Simulation summary

Within PBEsol, CFe2Ge2ScY (Cm, #8) is found to have a unit cell volume (Z = 2) of 207.2 Å³ and a volume per atom of 14.80 Å³.
Within r²SCAN+U, InLiMn2O4 (Cmmm, #65) is found to have a cell volume V of 175.8 Å³ and a number of formula units Z of 2.
Ir2Si (Fm-3m, #225) was studied in PBE, where its volume of the conventional unit cell (12 atoms) equals 180.2 Å³.
GaNbO4 (Cmmm) was studied in PBEsol, where its unit cell volume equals 130.6 Å³ and its number of atoms in the cell equals 12.
Ag2AlGaSTe3 (P1, #1) was studied in MACE-MPA-0 (machine-learned potential), where its unit cell volume equals 233.1 Å³ and its number of formula units Z equals 1.
Within PBEsol, Fe2Mn7 (P-62m, #189) is found to have a cell volume (Z = 1) of 92.21 Å³ and a volume per atom of 10.25 Å³.
Within LDA, CuSc4Zr (P4/mmm, #123) is found to have a unit-cell volume of 121.3 Å³ and a number of formula units Z of 1.
Within SCAN+rVV10, K2O6SnTa (Fm-3m, #225) is found to have a volume of the conventional unit cell of 523.1 Å³, a number of atoms in the cell of 40 and a volume per atom of 13.08 Å³.
Within PET-OMAD-S (machine-learned potential), AgGa2SrZn (I-4m2, #119) is found to have a cell volume (Z = 2) of 204.6 Å³.
Within HSE06, RaAuSeF (P4/nmm) is found to have a unit cell volume (8 atoms) of 188.3 Å³.
Within r2SCAN, Mg2SnGeN4 (I-42m) is found to have a unit-cell volume (16 atoms) of 203.4 Å³.
AsCuPSr2 (Cmc2_1, #36) was studied in SevenNet-0 (machine-learned potential), where its cell volume (Z = 4) equals 530.5 Å³.
GeO4Sn (F-43m, #216) was studied in PBE, where its unit cell volume equals 604.3 Å³ and its number of formula units Z equals 4.
Sr2LaGaS5 (Pnma) was studied in r2SCAN, where its cell volume V (36 atoms) equals 1012 Å³.
Within rev-vdW-DF2, In4C2Ge (R3m) is found to have a conventional cell volume (hexagonal axes) of 435.7 Å³ and a number of formula units Z of 3.
Within r²SCAN+rVV10, rock-salt ClTl is found to have a volume of the conventional unit cell (Z = 4) of 257.6 Å³.
Ca6Al4Sb7As (Pm) was studied in r2SCAN, where its unit cell volume (18 atoms) equals 515.3 Å³.
Within r²SCAN+U, GaMnO5Sr2 (P4/nmm, #129) is found to have a unit cell volume of 230.6 Å³ and a number of formula units Z of 2.
AgCs2I6In (P4/mmm, #123) was studied in PET-OMAD-S (machine-learned potential), where its cell volume equals 403.3 Å³ and its number of atoms in the cell equals 10.
Within PET-OMat-S (machine-learned potential), HfMoN2 (P-6m2, #187) is found to have a conventional cell volume of 89.03 Å³, a number of formula units Z of 2 and a volume per atom of 11.13 Å³.
GePtW (Pnma, #62) was studied in r²SCAN+SOC (remark: doubtful: the cell's symmetry or starting geometry may have kept it from a lower structure), where its cell volume V equals 182.4 Å³ and its number of atoms in the cell equals 12.
Within SevenNet-0 (machine-learned potential), S2SnSr (P2_1/c, #14) is found to have a conventional cell volume of 441.1 Å³ and a number of atoms in the cell of 16.
Within r2SCAN, Co2AgCu (I4/mmm) is found to have a unit cell volume of 102.5 Å³ and a number of formula units Z of 2.
Within r²SCAN+D4, ILaS (P6_3mc, #186) is found to have a volume of the conventional unit cell of 212.1 Å³ and a number of atoms in the cell of 6.